| Compound | Space group | Functional | Remark | Result |
|---|---|---|---|---|
| Al4CeIrSi2 | #123 | r²SCAN | the magnetic order is undecided | total spin moment per formula unit 0.00 μB |
| Au2Pd3Ti4 | #12 | r²SCAN | - | total magnetic moment 0.00 μB/formula unit |